DFT results

PBEsol run on AlMo3 (space group P4/mmm) finished: lowest zone-centre optic mode frequency (negative when imaginary) = 153.5 cm^-1
MACE-MPA-0 (machine-learned potential) run on NbTiN2 (space group P-6m2) finished: lowest zone-centre optic mode frequency (negative when imaginary) = 216.1 cm^-1
PBEsol run on NiCuSn (space group P3m1) finished: lowest zone-centre optic mode frequency (negative when imaginary) = 103.7 cm^-1
PBE+rVV10L run on hcp rhenium finished: lowest zone-centre optic mode frequency (negative when imaginary) = 76.09 cm^-1
PBEsol run on L12 YIn3 finished: lowest zone-centre optic mode frequency (negative when imaginary) = 94.42 cm^-1, e-ph coupling constant = 0.473, average distance an electron travels between collisions at 300 K = 9.610 nm
LDA run on cubic zinc(II) sulfide, biaxially strained by -1.2% in the (001) plane finished: lowest zone-centre optic mode frequency (negative when imaginary) = 299.0 cm^-1
GFN1-xTB (tight binding) run on alpha-titanium (space group P6_3/mmc) finished: lowest zone-centre optic mode frequency (negative when imaginary) = 152.2 cm^-1
PBE run on GaAlSbBi (space group P3m1), biaxially strained by -1.5% in the (0001) plane finished: lowest zone-centre optic mode frequency (negative when imaginary) = 31.58 cm^-1
PET-OMAD-S (machine-learned potential) run on NaGe2 (space group P-3m1) finished: lowest zone-centre optic mode frequency (negative when imaginary) = 120.7 cm^-1
r2SCAN run on NiSi2 (space group Fm-3m), at 4 GPa finished: lowest zone-centre optic mode frequency (negative when imaginary) = 333.3 cm^-1, e-ph coupling constant = 0.257, average distance an electron travels between collisions at 300 K = 14.97 nm
PBEsol run on hcp scandium, uniaxial strain ε = -1.5% along [0001] finished: lowest zone-centre optic mode frequency (negative when imaginary) = 141.5 cm^-1, ab-plane electron-phonon resistivity at 300 K = 58.48 μΩ cm, phonon-limited resistivity along the c axis at 300 K = 22.43 μΩ cm, e-ph coupling constant = 0.486, average distance an electron travels between collisions at 300 K = 2.449 nm; vs expt.: unstrained Sc (α, hcp (A3), P63/mmc): resistivity = 64.2 μΩ cm (in the basal plane, 298 K); unstrained Sc (α, hcp, P63/mmc): resistivity = 28.7 μΩ cm (along c, 298 K)
PBEsol run on NiAgSi4 (space group P4/mmm) finished: lowest zone-centre optic mode frequency (negative when imaginary) = 60.96 cm^-1
PET-MAD-S 1.6 (machine-learned potential) run on Ba2CuO2Cl (space group R-3m), +1.5% uniaxial strain along [0001] finished: lowest zone-centre optic mode frequency (negative when imaginary) = 53.55 cm^-1, mean κ_lat (T = 300 K) = 3.369 W/m·K, lattice thermal conductivity perpendicular to the c axis at 300 K = 3.816 W/m·K, c-axis κ_lat at 300 K = 2.474 W/m·K, orientation-averaged phonon thermal conductivity at 300 K for isotopically pure material = 3.396 W/m·K
EAM (force field) run on W5Ti3 (space group R32) finished: lowest zone-centre optic mode frequency (negative when imaginary) = 94.53 cm^-1
PBEsol run on 2H-elemental silver, uniaxial strain ε = +3% along [1-100] finished: lowest zone-centre optic mode frequency (negative when imaginary) = 69.22 cm^-1, e-ph coupling constant = 0.147, average distance an electron travels between collisions at 300 K = 43.27 nm; vs expt.: unstrained Ag (Fm-3m): electron–phonon coupling constant = 0.1 (point-contact (transport-like) lambda, free-electron model, point-contact spectroscopy)
PBE run on InBiPBr, sheet finished: lowest zone-centre optic mode frequency (negative when imaginary) = 51.07 cm^-1
LDA run on α-SnO (space group P4/nmm), -2.25% biaxial strain in the (001) plane, other dimensions held finished: lowest zone-centre optic mode frequency (negative when imaginary) = 119.8 cm^-1
PET-OMat-S (machine-learned potential) run on InAl2PAs2 (space group I-4m2) finished: lowest zone-centre optic mode frequency (negative when imaginary) = 64.47 cm^-1
PBEsol run on β-strontium carbodiimide finished: lowest zone-centre optic mode frequency (negative when imaginary) = 202.9 cm^-1
PBE run on InAlPSb (space group P3m1) finished: lowest zone-centre optic mode frequency (negative when imaginary) = 49.10 cm^-1
PBEsol run on cadmium(II) fluoride (space group P4_2/mnm), under an applied pressure of 2.5 GPa finished: lowest zone-centre optic mode frequency (negative when imaginary) = -44.10 cm^-1
PBEsol run on HfTi3N2 (space group Amm2) finished: lowest zone-centre optic mode frequency (negative when imaginary) = 65.25 cm^-1, e-ph coupling constant = 0.352, average distance an electron travels between collisions at 300 K = 5.687 nm
PET-OMAD-S (machine-learned potential) run on HfMoC (space group R3m) finished: lowest zone-centre optic mode frequency (negative when imaginary) = 158.6 cm^-1
PET-OMat-S (machine-learned potential) run on Sn2SiO4 (space group Fd-3m) finished: lowest zone-centre optic mode frequency (negative when imaginary) = -122.6 cm^-1